## Pd$_{12}$PtBi$_3$ (P4/mmm, #123)
r²SCAN results
interband ε2 (0.5 eV): 87
interband ε2 (0.75 eV): 96
interband ε2 (1 eV): 70
interband ε2 (1.25 eV): 43
interband ε2 (1.5 eV): 34
interband ε2 (2 eV): 32

## Cu2AgIn (Fm-3m)
r²SCAN results
interband ε2 (3 eV): 13
interband ε2 (5 eV): 3.9

## La$_2$Cu (Cmcm, #63)
r²SCAN results
interband ε2 (3 eV): 9.1
interband ε2 (5 eV): 5.9

## Sr2Ca6Pt (Fm-3m)
r²SCAN results
interband ε2 (0.5 eV): 68
interband ε2 (0.75 eV): 37
interband ε2 (1 eV): 24
interband ε2 (1.25 eV): 16
interband ε2 (1.5 eV): 10
interband ε2 (2 eV): 6.2

## Mo$_2$FeGaN (P4/mmm, #123)
r²SCAN results
interband ε2 (0.5 eV): 76
interband ε2 (0.75 eV): 46
interband ε2 (1 eV): 29
interband ε2 (1.25 eV): 26
interband ε2 (1.5 eV): 29
interband ε2 (2 eV): 28

## Sr3Ga4Al2 (C2/m)
r²SCAN results
interband ε2 (3 eV): 15
interband ε2 (5 eV): 4.3

## Sc$_2$RhCu (Fm$\bar{3}$m, #225)
r²SCAN results
interband ε2 (0.5 eV): 98
interband ε2 (0.75 eV): 28
interband ε2 (1 eV): 16
interband ε2 (1.25 eV): 11
interband ε2 (1.5 eV): 8.1
interband ε2 (2 eV): 8.8

## Ag3InSn2 (Cmcm)
r²SCAN results
interband ε2 (0.5 eV): 98
interband ε2 (0.75 eV): 60
interband ε2 (1 eV): 39
interband ε2 (1.25 eV): 37
interband ε2 (1.5 eV): 37
interband ε2 (2 eV): 19

## LaTa$_2$Al$_4$ (I4/mmm, #139)
r²SCAN results
interband ε2 (0.5 eV): 44
interband ε2 (0.75 eV): 42
interband ε2 (1 eV): 33
interband ε2 (1.25 eV): 21
interband ε2 (1.5 eV): 23
interband ε2 (2 eV): 19

## TiNbVAl (F-43m)
r²SCAN results
interband ε2 (3 eV): 26
interband ε2 (5 eV): 8.5

## ScHfGa$_3$ (Cmcm, #63)
r²SCAN results
interband ε2 (3 eV): 16
interband ε2 (5 eV): 13

## LaOTeS$_2$ (P4/nmm, #129)
r²SCAN results
interband ε2 (0.5 eV): 17
interband ε2 (0.75 eV): 4.0
interband ε2 (1 eV): 1.4
interband ε2 (1.25 eV): 0.63
interband ε2 (1.5 eV): 0.61
interband ε2 (2 eV): 2.0

## YZr2Rh2 (I4/mmm)
r²SCAN results
interband ε2 (3 eV): 15
interband ε2 (5 eV): 12

## Ba$_2$Pd$_6$BiSb (C2/m, #12)
r2SCAN+rVV10 results
interband ε2 (3 eV): 9.5
interband ε2 (5 eV): 4.5

## MgIn5S8 (F-43m)
r²SCAN results
interband ε2 (0.5 eV): 6.8
interband ε2 (0.75 eV): 0.07
interband ε2 (1 eV): 0.24
interband ε2 (1.25 eV): 0.14
interband ε2 (1.5 eV): 0.16
interband ε2 (2 eV): 0.00

## TaNbCu2Al2 (Amm2)
r²SCAN results
interband ε2 (3 eV): 12
interband ε2 (5 eV): 9.3

## Mg$_3$Pd$_5$ (Cmmm, #65)
r²SCAN results
interband ε2 (0.5 eV): 50
interband ε2 (0.75 eV): 20
interband ε2 (1 eV): 18
interband ε2 (1.25 eV): 21
interband ε2 (1.5 eV): 24
interband ε2 (2 eV): 19

## CaNiAl$_3$ (I4mm, #107)
r²SCAN results
interband ε2 (3 eV): 14
interband ε2 (5 eV): 6.0

## Y$_2$Zn$_3$Ga$_5$ (Ibam, #72)
r²SCAN results
interband ε2 (3 eV): 20
interband ε2 (5 eV): 7.6

## V$_6$MoRh (Cmmm, #65)
r²SCAN results
interband ε2 (0.5 eV): 106
interband ε2 (0.75 eV): 73
interband ε2 (1 eV): 56
interband ε2 (1.25 eV): 50
interband ε2 (1.5 eV): 41
interband ε2 (2 eV): 28

## Ag15In4Sb (P4/mmm)
r²SCAN results
interband ε2 (0.5 eV): 98
interband ε2 (0.75 eV): 46
interband ε2 (1 eV): 28
interband ε2 (1.25 eV): 24
interband ε2 (1.5 eV): 15
interband ε2 (2 eV): 7.5

## ScZr$_6$Co$_2$ (Immm, #71)
r²SCAN results
interband ε2 (0.5 eV): 94
interband ε2 (0.75 eV): 64
interband ε2 (1 eV): 48
interband ε2 (1.25 eV): 37
interband ε2 (1.5 eV): 31
interband ε2 (2 eV): 22

## Ca$_3$Zn$_8$ (Immm, #71)
r²SCAN results
interband ε2 (3 eV): 4.2
interband ε2 (5 eV): 4.5

## Pt$_8$Zn$_2$As (P4/mmm, #123)
r²SCAN results
interband ε2 (3 eV): 13
interband ε2 (5 eV): 6.1